Co3GeN in Cmcm; DFT-r2SCAN; P(EF) 89 %